{"compound": "Sr3La2Sb4", "space_group": "P63/mmc", "method": "r²SCAN", "cell volume V [Å³]": 708.8, "number of atoms in the cell": 18, "volume per atom [Å³]": 39.38}
{"compound": "LiAg2Cl3", "space_group": "Cmcm", "method": "LDA", "cell volume V [Å³]": 440.6, "number of atoms in the cell": 24}
{"compound": "Sr2RuFeS6", "space_group": "C2/m", "method": "PBEsol", "cell volume V [Å³]": 383.9, "number of formula units Z": 2}
{"compound": "Ta6AgAu", "space_group": "P4/mmm", "method": "PBEsol", "cell volume V [Å³]": 279.1, "number of formula units Z": 2, "volume per atom [Å³]": 17.44}
{"compound": "BaCr5Fe3", "space_group": "P-3m1", "method": "r²SCAN", "cell volume V (Z = 4) [Å³]": 630.7}
{"compound": "CsKSnF6", "space_group": "P3m1", "method": "SevenNet-l3i5 (machine-learned potential)", "cell volume V [Å³]": 178.8, "number of atoms in the cell": 9}
{"compound": "FeCoNi5", "space_group": "Imm2", "method": "PBEsol", "cell volume V (14 atoms) [Å³]": 146.9}
{"compound": "beta-Ag2Te", "method": "PBEsol", "cell volume V [Å³]": 261.8, "number of formula units Z": 4}
{"compound": "LiNiAl2", "space_group": "Fm-3m", "method": "WC", "cell volume V [Å³]": 200.6, "number of atoms in the cell": 16, "volume per atom [Å³]": 12.54}
{"compound": "PdAg", "space_group": "Pmmn", "method": "MACE-MPA-0 (machine-learned potential)", "cell volume V (Z = 2) [Å³]": 66.42}
{"compound": "wurtzite BP", "method": "r²SCAN", "cell volume V (Z = 2) [Å³]": 46.72}
{"compound": "MnSnO4", "space_group": "Cmmm", "method": "r²SCAN+U", "cell volume V (Z = 2) [Å³]": 128.4, "volume per atom [Å³]": 10.70}